Computed values

compound, space group, method, isotropic Eliashberg Tc (r2SCAN) [K]
Lu3SeS2, P-3m1, isotropic Eliashberg theory in r2SCAN, 5.6
Sc₂Os₁₂P₇, P-6, isotropic Eliashberg theory in r2SCAN, 1.3